DFT-LDA run on HfRu2Si [Fm-3m] finished: unit-cell volume = 224.5 Å³, number of atoms in the cell = 16